Q: What does HSE06 give for thallium bismuth telluride (TlBiTe2) in R-3m (r2SCAN+rVV10 optimized structure)?
A: The calculated energy band gap is 0.67 eV.

Q: What does r²SCAN+rVV10 give for PuSe6Tl3Y2 in C2/m?
A: The calculated energy band gap is 0.91 eV.